Simulation summary

crystal; space group; system; functional; remark; result; measured
Mg2CdZn2Se5; Imm2; (100) surface, 6.2 Å film; N12; -; E_vac − E_CBM 3.39 eV; -
Cd2Os(CN)6; P-31m; -; r2SCAN meta-GGA; -; "average QTAIM atomic volume of Cd 15.2 Å3; average QTAIM atomic volume of Os 14.2 Å3; average QTAIM atomic volume of C 11.1 Å3; average QTAIM atomic volume of N 19.0 Å3"; -
Bi2O2Se; I4/mmm; shear strain of +0.75% between the [001] and [100] directions; HISS+SOC; -; calculated lowest direct bandgap 1.765 eV; -
CuB2O4; P42/mnm; -; r2SCAN+U; -; "maximum atomic magnetic moment μ_max 0.68 μ_B; saturation magnetization 0.00 T; min(E_non-FM) − EFM -1 meV per magnetic atom"; -
Pnma CuSbS2(001) on P-4m2 CdZnTe2(001) [zincblende (100)]; -; -; r2SCAN+rVV10; -; "ideal work of separation (W_sep) 0.441 J m⁻²; minimum distance across the interface d_min 2.35 angstrom; interfacial dipole energy -0.599 eV"; -
YCuS2 (yttrium copper sulfide); P212121; (001) facet, S termination above YCu, from the bulk band edges; HSE06 hybrid DFT; -; E_vac − E_CBM 4.08 eV; -
Ti3AlC2(0001) (P63/mmc)/MgO(100) (Fm-3m) interface; -; -; r2SCAN+rVV10; this method failed a lab check: work of separation; ideal work of separation (W_sep) 0.875 J m⁻²; -
Ho2ZnS4 (holmium zinc sulfide); Pnma; -; r2SCAN meta-GGA; -; volume 23.6 Å³ per atom; -
Ta2Nb5Pd2; P-1; -; r2SCAN meta-GGA; -; "shear modulus of elasticity 53.9 GPa; E 148 GPa; Poisson's ratio 0.37; ρ 11.1 g/cm^3; bulk modulus 188 GPa; elastic anisotropy index Aᵁ 0.24"; -
TiO2; P63/mmc; -; r2SCAN meta-GGA; -; "ρ 1.816 g/cm^3; average nearest-neighbor distance 1.810 angstrom; lattice parameter along the a axis 5.915 angstrom; cell length c 9.643 angstrom; average Ti-site bond length (4 nearest neighbors) 1.810 angstrom"; TiO2 (phase not stated): density 4.25 g/cm³ (theoretical density)
SrMg2BiSb; P3m1; electrons; HSE06 + spin-orbit coupling; -; "(S²σ/τ)_max at T = 300 K 16 ×10¹⁰ W/(m K² s); (S²σ/τ)_max at T = 600 K 43 ×10¹⁰ W/(m K² s); (S²σ/τ)_max at T = 900 K 70 ×10¹⁰ W/(m K² s)"; -
intermetallic Ta2Mo; I4/mmm; (105) facet; r2SCAN meta-GGA; -; workfunction 4.33 eV; -